r2SCAN meta-GGA gives NaNbS6 (space group No. 9) (absolute temperature 300 K) a 50% thermal conductivity accumulation frequency at 100 nm grain size of 41 cm-1 and a 90% thermal conductivity accumulation frequency at 100 nm grain size of 115 cm-1. r2SCAN meta-GGA predicts that Na2ZnO2 (space group P21/c) (at 300 K) has a 50% thermal conductivity accumulation frequency at 100 nm grain size of 66 cm-1 and a 90% thermal conductivity accumulation frequency at 100 nm grain size of 215 cm-1.